{"compound": "HZO", "space_group": "Pc", "method": "vdW-DF2", "volume of the unit cell (12 atoms) [Å³]": 150.1}
{"compound": "Ce3(PO4)4", "space_group": "P1", "method": "r2SCAN+U", "volume of the unit cell [Å³]": 288.0, "number of atoms in the cell": 23, "volume per atom [Å³]": 12.52}
{"compound": "LaTaNi2Ge2", "space_group": "P-3m1", "method": "LAK", "volume of the unit cell [Å³]": 110.2, "number of atoms in the cell": 6}
{"compound": "Cu6InSn", "space_group": "P-6m2", "method": "r2SCAN+SOC", "volume of the unit cell (8 atoms) [Å³]": 111.5}